Task: estimate the MS0 result for Ti5Mo [P-3m1, #164].
Answer: unit cell volume (Z = 1) 99.88 Å³

Q: What does GGA-PBEsol give for BaLa2SnOS [P4/nmm, #129]?
A: The unit cell volume is 335.5 Å³, the number of atoms in the cell is 12 and the volume per atom is 27.96 Å³.

Q: What does MACE-MPA-0 (machine-learned potential) give for Zr2Cu [I4/mcm, #140]?
A: The unit cell volume is 233.2 Å³ and the number of formula units Z is 4.

Q: What does r²SCAN give for ZrO2 [Pca21]?
A: The unit cell volume (12 atoms) is 136.7 Å³.

Task: estimate the r²SCAN result for Na4SnO3 [P-1, #2].
Answer: unit cell volume (16 atoms) 273.9 Å³ and volume per atom 17.12 Å³

Q: What does GGA-PBEsol give for NaLuHf2O6 [Pmm2, #25]?
A: The unit cell volume (Z = 1) is 133.5 Å³ and the volume per atom is 13.35 Å³.

Q: What does SG4 give for Y3ScO6 [R-3]?
A: The unit cell volume (hexagonal axes, 60 atoms) is 832.4 Å³.

Q: What does LDA give for L10 TiGa [P4/mmm]?
A: The unit cell volume (2 atoms) is 29.34 Å³.

Q: What does r²SCAN give for Ca6PtSn3 [Immm, #71]?
A: The unit cell volume is 1187 Å³ and the number of formula units Z is 4.

Q: What does r²SCAN give for K2TiP2 [Ibam]?
A: The unit cell volume (Z = 4) is 585.6 Å³.

Q: What does GGA-PBEsol give for SrPb5Te6 [C2/m]?
A: The unit cell volume (24 atoms) is 816.3 Å³.

Task: estimate the GGA-PBE result for Cs5Tl4I9 [I4/mmm, #139].
Answer: unit cell volume 3024 Å³, number of formula units Z 2 and volume per atom 83.99 Å³

Q: What does LDA give for InAl2PSb2 [P3m1, #156]?
A: The unit cell volume is 162.7 Å³ and the number of formula units Z is 1.

Task: estimate the HISS+SOC result for BaSr2Ca3Mg6 [C2/m, #12].
Answer: unit cell volume (24 atoms) 855.5 Å³

Task: estimate the LAK result for BaSc2Te4O12 [P-1].
Answer: unit cell volume 331.0 Å³ and number of formula units Z 1

Q: What does r²SCAN give for Sc23GeSe24S24 [P1]?
A: The unit cell volume is 3100 Å³ and the number of formula units Z is 2.

Task: estimate the r2SCAN+rVV10 result for DyNpPo4 [Imm2, #44].
Answer: unit cell volume 400.6 Å³, number of formula units Z 2 and volume per atom 33.38 Å³

Task: estimate the optB88-vdW result for ZrTiN2 [P4/mmm].
Answer: unit cell volume 44.28 Å³, number of formula units Z 1 and volume per atom 11.07 Å³

Q: What does MACE-MPA-0 (machine-learned potential) give for TaSbSe5 [Pm, #6]?
A: The unit cell volume (7 atoms) is 267.3 Å³.

Q: What does GGA-PBEsol give for SrLa2Cu4Ag2 [Amm2, #38]?
A: The unit cell volume (18 atoms) is 388.1 Å³.

Q: What does GGA-PBE give for Ga4AlAs5 [R3m]?
A: The unit cell volume (hexagonal axes) is 711.9 Å³, the number of atoms in the cell is 30 and the volume per atom is 23.73 Å³.

Task: estimate the r²SCAN result for Ca3Fe2C2H [I-4m2].
Answer: unit cell volume 275.5 Å³ and number of formula units Z 2

Q: What does r2SCAN+U give for inverse spinel MgFe2O4 [Imma, #74]?
A: The unit cell volume is 294.0 Å³, the number of atoms in the cell is 28 and the volume per atom is 10.50 Å³.

Q: What does HSE06+D3 give for (NH4)7Li(NH3)(IO4)8 [P1]?
A: The unit cell volume is 904.0 Å³, the number of formula units Z is 1 and the volume per atom is 11.30 Å³.

Q: What does LDA give for TiS2 [P-3m1, #164]?
A: The unit cell volume (3 atoms) is 51.67 Å³ and the volume per atom is 17.22 Å³.

Task: estimate the r²SCAN result for KLiMoO4 [P63, #173].
Answer: unit cell volume 907.2 Å³ and number of formula units Z 8

Q: What does r²SCAN give for CsPbInF6 [Imma]?
A: The unit cell volume is 704.2 Å³, the number of atoms in the cell is 36 and the volume per atom is 19.56 Å³.

Q: What does GGA-PBE give for Si4Sn3Ge [Pm, #6]?
A: The unit cell volume is 426.2 Å³ and the number of formula units Z is 2.

Q: What does r2SCAN+rVV10 give for SbTe3 [C2, #5]?
A: The unit cell volume is 518.9 Å³, the number of atoms in the cell is 16 and the volume per atom is 32.43 Å³.

Task: estimate the r2SCAN+rVV10 result for Cs2NpO2Cl4 [C2/m].
Answer: unit cell volume 505.4 Å³ and number of atoms in the cell 18

Task: estimate the r²SCAN result for D019 Ni3Sn.
Answer: unit cell volume (Z = 2) 100.5 Å³

Task: estimate the GGA-PBEsol result for Sn4Ge2S3Te3 [P2/m, #10].
Answer: unit cell volume 312.4 Å³ and number of formula units Z 1